Calculated properties

1. Cu$_{3}$VSe$_{2}$S$_{2}$ [Cmm2, orthorhombic]: r2SCAN meta-GGA splitting of the top two valence bands 0.01 eV
2. K8As2Te [Immm]: r2SCAN+rVV10 splitting of the top two valence bands 0.00 eV
3. Cs$_{3}$KAu$_{2}$Sb$_{2}$ [Pm, monoclinic]: r2SCAN+rVV10 splitting of the top two valence bands 0.64 eV
4. K$_{4}$Ba$_{2}$SnP$_{4}$ [Cc, monoclinic]: r2SCAN+rVV10 splitting of the top two valence bands 0.00 eV
5. Ga$_{2}$SnO$_{4}$ [Ama2, orthorhombic]: r2SCAN meta-GGA splitting of the top two valence bands 0.07 eV
6. Li$_{4}$Ca$_{3}$Ge$_{2}$N$_{6}$ [C2/m, monoclinic]: r2SCAN meta-GGA splitting of the top two valence bands 0.19 eV
7. CsHBr2 [I4/mcm]: r2SCAN+rVV10 splitting of the top two valence bands 0.00 eV
8. TlAgTeF$_{6}$ [P3, trigonal]: r2SCAN meta-GGA splitting of the top two valence bands 0.03 eV
9. Cu$_{2}$TiSe$_{3}$ [C2/m, monoclinic]: r2SCAN meta-GGA splitting of the top two valence bands 0.02 eV
10. Fr$_{2}$AsCl$_{5}$ [I4mm, tetragonal]: r2SCAN+rVV10 splitting of the top two valence bands 0.85 eV
11. C$_{5}$H$_{4}$Cl$_{2}$N$_{2}$O [Pna2$_{1}$, orthorhombic]: r2SCAN+rVV10 splitting of the top two valence bands 0.00 eV
12. CsTbS$_{2}$ [R$\bar{3}$m, rhombohedral]: r2SCAN+rVV10 splitting of the top two valence bands 0.00 eV
13. Ba4SnI4 [C2/m]: r2SCAN+rVV10 splitting of the top two valence bands 0.38 eV
14. Cd$_{2}$PdCl$_{8}$ [C2/m, monoclinic]: r2SCAN+rVV10 splitting of the top two valence bands 0.01 eV
15. Bi$_{6}$HfO$_{8}$(PO$_{4}$)$_{2}$ [C2, monoclinic]: r2SCAN meta-GGA splitting of the top two valence bands 0.06 eV
16. TlSnCl$_{3}$ [R$\bar{3}$, rhombohedral]: r2SCAN+rVV10 splitting of the top two valence bands 0.24 eV
17. Rb$_{2}$PdSe$_{16}$ [P$\bar{4}$b2, tetragonal]: r2SCAN+rVV10 splitting of the top two valence bands 0.00 eV
18. CaGe$_{2}$F$_{6}$ [C2/c, monoclinic]: r2SCAN meta-GGA splitting of the top two valence bands 0.38 eV
19. Ca5Al6O14 [Cmc21]: r2SCAN meta-GGA splitting of the top two valence bands 0.00 eV
20. KCdBr2Cl [P21/m]: r2SCAN+rVV10 splitting of the top two valence bands 0.07 eV
21. Sr$_{3}$CaSn$_{4}$O$_{12}$ [Pm, monoclinic]: r2SCAN meta-GGA splitting of the top two valence bands 0.01 eV
22. Sr3SbI3 [Pm-3m]: r2SCAN+rVV10 splitting of the top two valence bands 0.00 eV
23. Sc$_{3}$O$_{3}$Se [R$\bar{3}$, rhombohedral]: r2SCAN meta-GGA splitting of the top two valence bands 2.40 eV
24. C$_{15}$H$_{14}$N$_{2}$O$_{3}$ [C2/c, monoclinic]: r2SCAN+rVV10 splitting of the top two valence bands 0.00 eV